DFT results

Q: What does DFT (PBEsol) give for TaZr3Ga2 (Fmm2)?
A: The unit cell volume (24 atoms) is 450.4 Å³.

Q: What does r2SCAN+rVV10 give for KP2Po (P2_1/m)?
A: The unit cell volume is 468.2 Å³ and the number of formula units Z is 4.